Calculated properties

According to r2SCAN meta-GGA, H6LiNa3Rb2 [C2] has a ΔEf of -0.3 eV atom⁻¹.
According to r2SCAN meta-GGA, Sc3Au4Sn4 [Immm] has a ΔEf of -0.5 eV atom⁻¹.
According to DFT-LDA, Al4As4HgSe [R3m] (remark: doubtful: it includes the strain energy of another functional's geometry) has a ΔEf of -0.4 eV atom⁻¹.
At the r2SCAN meta-GGA level, Sn4SSeTe2 [R3m] shows a ΔEf of -0.3 eV atom⁻¹.
At the r2SCAN meta-GGA level, HfPd9Sb2 [P4/mmm] shows a ΔEf of -0.5 eV atom⁻¹.
At the r2SCAN+rVV10 level, C7H5ClO2Os [P2_1/c] shows a ΔEf of -0.3 eV atom⁻¹.
At the r2SCAN+U level, NbO4Ti [C2/m] shows a ΔEf of -3.1 eV atom⁻¹.
According to r2SCAN meta-GGA, GaLi3Rb2S4 [Ibam] has a ΔEf of -1.4 eV atom⁻¹.
At the HSEsol level, ordered CuGaW1.5Mo0.5O8 [P1] shows a ΔEf of -1.9 eV atom⁻¹.
At the vdW-DF2 level, Zr2SnC MAX phase [P63/mmc] shows a ΔEf of -0.6 eV atom⁻¹.
At the r2SCAN+rVV10 level, BaCl8HfLi2 [C2/m] shows a ΔEf of -2.3 eV atom⁻¹.
At the r2SCAN meta-GGA level, InCrO3 [R3c] shows a ΔEf of -2.1 eV atom⁻¹.
According to r2SCAN+rVV10, ordered Hf0.5Ti0.5S2 [P-6m2] (m/n superlattice, m = 1, n = 1) (remark: doubtful: it includes the strain energy of another functional's geometry) has a ΔEf of -1.5 eV atom⁻¹.
At the r2SCAN+rVV10 level, Mn2SnZn [Cmcm] shows a ΔEf of 0.0 eV atom⁻¹.
At the r2SCAN meta-GGA level, LiAsF6 [R-3] shows a ΔEf of -2.6 eV atom⁻¹.
At the HSE06 hybrid DFT level, Al4SbSn [P4/mmm] shows a ΔEf of 0.2 eV atom⁻¹.
According to r2SCAN meta-GGA, Ir2Y3Zn9 [Immm] has a ΔEf of -0.5 eV atom⁻¹.
At the r2SCAN meta-GGA level, CN3S4Y8 [R-3m] shows a ΔEf of -2.0 eV atom⁻¹.
According to r2SCAN meta-GGA, C3Ga3Ta4Zr2 [C2/c] has a ΔEf of -0.7 eV atom⁻¹.
At the r2SCAN meta-GGA level, S6Sb3Y [Pmn2_1] shows a ΔEf of -0.8 eV atom⁻¹.
According to r2SCAN+U, Ca2O6TaV [P-1] has a ΔEf of -3.2 eV atom⁻¹.
At the r2SCAN meta-GGA level, ordered Pd3AuZn1.5Cd0.5 [I4mm] shows a ΔEf of -0.4 eV atom⁻¹.
At the DFT-LDA level, BiO12Sb7 [P1] (remark: doubtful: it includes the strain energy of another functional's geometry) shows a ΔEf of -1.4 eV atom⁻¹.
According to r2SCAN meta-GGA, Al3Ir4Mn [I4/mmm] has a ΔEf of -0.9 eV atom⁻¹.
According to r2SCAN+rVV10, PtBi2 [Pbca] has a ΔEf of -0.3 eV atom⁻¹.
According to vdW-DF-cx, ordered NaAgBr1.5I0.5 [P4/mmm] has a ΔEf of -1.1 eV atom⁻¹.
According to vdW-DF-cx, orthorhombic LaInO3 [Pnma] (remark: doubtful: it includes the strain energy of another functional's geometry) has a ΔEf of -2.7 eV atom⁻¹.
According to r2SCAN meta-GGA, HoD3-type terbium(III) hydride has a ΔEf of -0.7 eV atom⁻¹.
According to r2SCAN meta-GGA, ScCu2 [I4/mmm] has a ΔEf of -0.2 eV atom⁻¹.
At the PET-OMat-S (machine-learned potential) level, AlCo3Y2 [R-3m] shows a ΔEf of -0.3 eV atom⁻¹.
At the r2SCAN meta-GGA level, Ni2Pt6B [Fm-3m] shows a ΔEf of -0.1 eV atom⁻¹.
At the r2SCAN meta-GGA level, Sr3Sc2Cu2O5Se2 [I4/mmm] shows a ΔEf of -2.6 eV atom⁻¹.